Computed values

Crystal & Symmetry & Functional & Result \\
\hline
nickeline (NiAs) & P63/mmc & PBE & unit-cell volume 58.08 Å³; number of formula units Z 2; volume per atom 14.52 Å³ \\
AgZn$_7$Hf$_8$F$_{48}$ & P$\bar{1}$ & PBE0 & unit-cell volume 1041 Å³; number of formula units Z 1; volume per atom 16.26 Å³ \\
In$_2$B$_3$NAs$_4$ & R3m & PBEsol & unit-cell volume (hexagonal axes) 476.1 Å³; number of formula units Z 3 \\
Ti$_6$O & P$\bar{3}$1m & PBEsol & unit-cell volume (Z = 1) 103.6 Å³ \\